Simulation summary

r2SCAN run on MnCoSi2(011) (P21) finished: surface energy γ = 1.9 J m-2
rev-vdW-DF2 run on NiPt3O8 (P-3m1), (0001)-plane biaxial strain: +2.25% finished: theoretical minimum vertical band gap = 0.632 eV